According to DFT-r2SCAN, B2 C3 Tb2 [Cmmm] has a resistivity–mean free path product along the worst axis of 31.6 ×10⁻¹⁶ Ω m².

According to DFT-r2SCAN, MgZnGa3 [P21/m] has a resistivity–mean free path product along the worst axis of 12.9 ×10⁻¹⁶ Ω m².